compound  space group  functional  unit cell volume (9 atoms) [Å³]
La3Mg3PdIn2  P-62m  DFT (r2SCAN)  245.6